Calculated properties

PdCoOSe (R3m, rhombohedral) was studied in vdW-DF-C09, where its volume of the unit cell (hexagonal axes, 12 atoms) equals 167.3 Å³.